Simulation summary

* NiGe(001) [Pnma] grown on Tc(10-11) [P6<sub>3</sub>/mmc]: r2SCAN+rVV10 work of separation per unit area 3.79 J m⁻², shortest distance across the interface 2.41 Å, contact potential difference (CPD) -0.306 eV